{"formula": "O3-NaScO2", "sg": "R-3m", "case": "at 300 K", "xc": "r2SCAN meta-GGA", "lattice component of thermal conductivity (κl) [W/m-K]": 13, "lattice contribution to thermal conductivity in the isotopically pure limit [W/m-K]": 13, "phonon thermal conductivity for a grain size of 100 nm [W/m-K]": 9.5, "lattice thermal diffusivity αL [mm²/s]": 4.4, "isochoric volumetric heat capacity [MJ/(m³ K)]": 2.85, "heat-capacity-weighted phonon–phonon linewidth in per cent of frequency": 1.7}
{"formula": "Ba3MgSb2O9", "sg": "P-3m1", "case": "at 600 K", "xc": "r2SCAN meta-GGA", "phononic part of the thermal conductivity for heat flow along the crystallographic a axis [W/m-K]": 3.0, "lattice contribution to the b-axis thermal conductivity [W/m-K]": 3.0, "c-axis phonon thermal conductivity kph [W/m-K]": 2.6}
{"formula": "Mg2CoF6", "sg": "R3", "case": "at 600 K", "xc": "r2SCAN+U", "lattice component of thermal conductivity (κl) [W/m-K]": 3.1, "lattice contribution to thermal conductivity in the isotopically pure limit [W/m-K]": 3.1, "phonon thermal conductivity for a grain size of 100 nm [W/m-K]": 2.6, "lattice thermal diffusivity αL [mm²/s]": 0.94, "isochoric volumetric heat capacity [MJ/(m³ K)]": 3.29, "heat-capacity-weighted phonon–phonon linewidth in per cent of frequency": 5.1}
{"formula": "MgHg2Te3", "sg": "Cc", "case": "at 300 K", "xc": "r2SCAN+rVV10", "phononic part of the thermal conductivity for heat flow along the crystallographic a axis [W/m-K]": 0.42, "lattice contribution to the b-axis thermal conductivity [W/m-K]": 0.40, "c-axis phonon thermal conductivity kph [W/m-K]": 0.50}
{"formula": "BaY2O4", "sg": "Pnma", "case": "at 600 K", "xc": "r2SCAN meta-GGA", "lattice component of thermal conductivity (κl) [W/m-K]": 2.8, "lattice contribution to thermal conductivity in the isotopically pure limit [W/m-K]": 2.8, "phonon thermal conductivity for a grain size of 100 nm [W/m-K]": 2.3, "lattice thermal diffusivity αL [mm²/s]": 1.1, "isochoric volumetric heat capacity [MJ/(m³ K)]": 2.54, "heat-capacity-weighted phonon–phonon linewidth in per cent of frequency": 4.8}
{"formula": "MgZrN2", "sg": "Pnma", "case": "at 300 K", "xc": "r2SCAN meta-GGA", "phononic part of the thermal conductivity for heat flow along the crystallographic a axis [W/m-K]": 17, "lattice contribution to the b-axis thermal conductivity [W/m-K]": 34, "c-axis phonon thermal conductivity kph [W/m-K]": 14}
{"formula": "Td-WTe2", "case": "at 600 K", "xc": "r2SCAN+rVV10", "lattice component of thermal conductivity (κl) [W/m-K]": 4.6, "lattice contribution to thermal conductivity in the isotopically pure limit [W/m-K]": 4.6, "phonon thermal conductivity for a grain size of 100 nm [W/m-K]": 3.1, "lattice thermal diffusivity αL [mm²/s]": 2.9, "isochoric volumetric heat capacity [MJ/(m³ K)]": 1.56, "heat-capacity-weighted phonon–phonon linewidth in per cent of frequency": 1.4}
{"formula": "Hg2SnSiP4", "sg": "I-4", "case": "at 600 K", "xc": "r2SCAN meta-GGA", "phononic part of the thermal conductivity for heat flow along the crystallographic a axis [W/m-K]": 0.90, "lattice contribution to the b-axis thermal conductivity [W/m-K]": 0.90, "c-axis phonon thermal conductivity kph [W/m-K]": 0.82}
{"formula": "CoCrSe2", "sg": "Pmm2", "case": "at 600 K", "xc": "r2SCAN+rVV10", "remark": "metallic, and in good metals electrons carry most of the heat; the lattice part leaves out scattering by electrons, so may be too high", "phononic part of the thermal conductivity for heat flow along the crystallographic a axis [W/m-K]": 5.6, "lattice contribution to the b-axis thermal conductivity [W/m-K]": 6.0, "c-axis phonon thermal conductivity kph [W/m-K]": 0.84}
{"formula": "CuAu2F8", "sg": "P2_1/c", "case": "at 300 K", "xc": "r2SCAN meta-GGA", "lattice component of thermal conductivity (κl) [W/m-K]": 1.8, "lattice contribution to thermal conductivity in the isotopically pure limit [W/m-K]": 1.8, "phonon thermal conductivity for a grain size of 100 nm [W/m-K]": 1.6, "lattice thermal diffusivity αL [mm²/s]": 0.73, "isochoric volumetric heat capacity [MJ/(m³ K)]": 2.52, "heat-capacity-weighted phonon–phonon linewidth in per cent of frequency": 3.7}
{"formula": "CaPdF6", "sg": "R-3", "case": "at 300 K", "xc": "r2SCAN meta-GGA", "lattice component of thermal conductivity (κl) [W/m-K]": 1.8, "lattice contribution to thermal conductivity in the isotopically pure limit [W/m-K]": 1.8, "phonon thermal conductivity for a grain size of 100 nm [W/m-K]": 1.5, "lattice thermal diffusivity αL [mm²/s]": 0.76, "isochoric volumetric heat capacity [MJ/(m³ K)]": 2.40, "heat-capacity-weighted phonon–phonon linewidth in per cent of frequency": 6.0}
{"formula": "LiVO2", "sg": "C2/m", "case": "at 300 K", "xc": "r2SCAN+U", "phononic part of the thermal conductivity for heat flow along the crystallographic a axis [W/m-K]": 13, "lattice contribution to the b-axis thermal conductivity [W/m-K]": 13, "c-axis phonon thermal conductivity kph [W/m-K]": 6.8}